crystal	space group	functional	enthalpy of formation [eV/atom]
Li3YIn4	R-3m	r2SCAN+rVV10	-0.40
Cu2As2Se5	C2/m	r2SCAN+rVV10	-0.09
KBiSe2	R-3m	B3LYP	-0.86
SrCa2Cr3Ni3P6	F222	r2SCAN	-0.79